First-principles data

V4CoIr3 (I4/mmm) was studied in r2SCAN, where its electronic density of states N(E_F) with SO coupling equals 0.82 per eV per atom and its E_coh with spin-orbit coupling equals 5.73 eV per atom.

GaSi2Te6 (C2/c) was studied in r2SCAN+rVV10, where its electronic density of states N(E_F) with SO coupling equals 0.47 per eV per atom.

Within r2SCAN+rVV10, Ba6Ge2I3Cl (C2/m) is found to have an electronic density of states N(E_F) with SO coupling of 0.13 per eV per atom.

Within r2SCAN+U, MgNiAu2O6 (C2/c) is found to have an electronic density of states N(E_F) with SO coupling of 0.34 per eV per atom.

Y8SiBi3Te4 (R-3m) was studied in r2SCAN+rVV10, where its electronic density of states N(E_F) with SO coupling equals 0.39 per eV per atom.

Within r2SCAN, MgTiRuIr (F-43m) is found to have an electronic density of states N(E_F) with SO coupling of 0.68 per eV per atom and an E_coh with spin-orbit coupling of 5.33 eV per atom.

Within r2SCAN+rVV10, La8SiAs3Te4 (R-3m) is found to have an electronic density of states N(E_F) with SO coupling of 0.42 per eV per atom.

Within r2SCAN, SrIr3B2 (P6/mmm) is found to have an electronic density of states N(E_F) with SO coupling of 0.16 per eV per atom.

Within r2SCAN, MgAg2Sb (I4/mmm) is found to have an electronic density of states N(E_F) with SO coupling of 0.27 per eV per atom.

Within r2SCAN, MgIr2Si2 (I4/mmm) is found to have an electronic density of states N(E_F) with SO coupling of 0.27 per eV per atom and an E_coh with spin-orbit coupling of 5.43 eV per atom.

Within r2SCAN+rVV10, Ba2PdPt3Bi4 (P-4m2) is found to have an electronic density of states N(E_F) with SO coupling of 0.54 per eV per atom.

Within r2SCAN, NiPt3 (Imm2) is found to have an electronic density of states N(E_F) with SO coupling of 0.96 per eV per atom and an E_coh with spin-orbit coupling of 5.02 eV per atom.